Crystal & Space group & System & Theory & Remark & Result \\
\hline
Ba$_2$Au$_4$SnSb$_3$ & P-4m2, No. 115 & - & r2SCAN+rVV10 & - & density of states at the Fermi level with spin-orbit coupling 0.29 per eV per atom \\
SrMgAg$_4$ & F-43m, No. 216 & - & r²SCAN & - & CIELAB lightness L* 89; redness (a*) -5; yellowness (b*) 16; CIELAB chroma C* 16 \\
Sr$_7$CaCoFe$_7$O$_{24}$ & R3m, No. 160 & - & r2SCAN+U & - & formation energy -2.19 eV atom⁻¹ \\
ZrSiC$_2$ & P6$_3$mc, No. 186 & - & r²SCAN & - & atomic volume 13.4 Å³ per atom \\
BaMg$_{12}$ & I4/mmm, No. 139 & - & r²SCAN & - & Fermi-level density of states 0.38 per eV per atom \\
LiV$_2$Br$_6$ & P-31m, No. 162 & - & r²SCAN & - & average spin moment m$_s$ per V site including the moments it induces 2.5 μ_B \\
a-Si–N (42.9 at.% Si and 57.1 at.% N) & - & interstitial Mg atom, mean of the individual site values & HSE06 & this method failed its lab check in oxides; a learned potential made the glass; the carrier often lies away from the defect & (+/2+) CTL above the VBM 2.35 eV; (+/2+) CTL below the CBM 1.86 eV; (0/+) CTL above the VBM 2.35 eV; (0/+) CTL below the CBM 1.86 eV; (0/2+) CTL above the VBM 2.35 eV; (0/2+) CTL below the CBM 1.86 eV \\
Ti$_7$Bi & I4/mmm, No. 139 & biaxially strained by -1.5% in the (110) plane & r²SCAN & - & atomic volume 17.8 Å³ per atom \\
YZrRu$_4$ & F-43m, No. 216 & - & r²SCAN & - & Y-site V$_{zz}$ 0.00 ×10²¹ V/m²; Zr-site V$_{zz}$ 0.00 ×10²¹ V/m²; Ru-site V$_{zz}$ -2.91 ×10²¹ V/m²; quadrupole asymmetry parameter for ruthenium 0.00; magnitude of C$_Q$(Ru) 32.4 MHz; highest zero-field quadrupole resonance frequency of the Ru nuclei 9.71 MHz \\
AlSiAsS & P3m1 & - & r2SCAN+rVV10 & - & atomic volume 22.6 Å³ per atom \\
B4 ZnO & - & Sc at the Zn position & r2SCAN with HSE06 band edges & further charges may be stable & (0/+) CTL below the CBM 0.03 eV \\
Sc$_3$AgAl$_2$ & P4/mmm, No. 123 & - & r²SCAN & - & electron occupation of the 3d subshell per scandium atom 1.9; occupied Sc 3d band center relative to the Fermi level -1.72 eV; electron occupation of the 4d subshell per silver atom 9.7; occupied Ag 4d band center relative to the Fermi level -5.30 eV; electron occupation of the 3p subshell per aluminum atom 2.5; occupied Al 3p band center relative to the Fermi level -2.50 eV \\
Sc$_2$CrCo$_3$ & P6$_3$/mmc, No. 194 & - & r²SCAN & - & average Bader volume per Sc atom 11.1 Å^3; average Bader volume per Cr atom 15.0 Å^3; average Bader volume per Co atom 16.6 Å^3 \\
Sr$_3$SF$_3$ & R-3, No. 148 & - & r²SCAN & - & centre of the most intense infrared absorption band 194 cm^-1; maximum IR mode intensity 845 km/mol; total integrated IR intensity 2079 km/mol; highest longitudinal-optic (LO) polar mode frequency 339 cm^-1 \\
Cs$_{10}$Po$_4$Se & I4/m, No. 87 & - & r2SCAN+rVV10 & - & electron occupation of the 5p subshell per cesium atom 6.0; cesium 5p band centre (filled states only, valence band top at zero) -8.67 eV; electron occupation of the 6p subshell per polonium atom 5.3; polonium 6p band centre (filled states only, valence band top at zero) -0.27 eV; electron occupation of the 4p subshell per selenium atom 5.4; selenium 4p band centre (filled states only, valence band top at zero) -0.40 eV \\
Gd$_3$Ni$_6$Al$_2$ & Im-3m, No. 229 & - & r²SCAN & - & Im ε$_{inter}$ at ħω = 0.5 eV 90; Im ε$_{inter}$ at ħω = 0.75 eV 57; Im ε$_{inter}$ at ħω = 1 eV 35; Im ε$_{inter}$ at ħω = 1.25 eV 26; Im ε$_{inter}$ at ħω = 1.5 eV 31; Im ε$_{inter}$ at ħω = 2 eV 25 \\